Simulation summary

Au1 Po1 Rb1 (space group P6₃/mmc) by LDA -> density 8.14 g/cc, total DOS at the Fermi energy 0.06 per eV per atom
Tb3TiBi5 (space group Imm2) by r2SCAN+rVV10 -> density 9.47 g/cc, decomposition energy (negative if stable) 248 meV/atom, total DOS at the Fermi energy 0.28 per eV per atom
Pt5GaBi (space group P4/mmm) by r2SCAN -> density 17.43 g/cc, decomposition energy (negative if stable) 110 meV/atom, E_coh per atom 5.03 eV atom⁻¹, total DOS at the Fermi energy 0.15 per eV per atom
BiCrO3 (space group C2/c) by r2SCAN+U -> density 8.62 g/cc, decomposition energy (negative if stable) 20 meV/atom [measured: density 8.715 g/cm³ (perovskite, from unit-cell volume)]